Calculated properties

Q: What does r²SCAN+U give for Mg2FeMoO6 [P1]?
A: The distance to the convex hull is 77 meV atom⁻¹ and the ρ is 4.62 g/cm^3.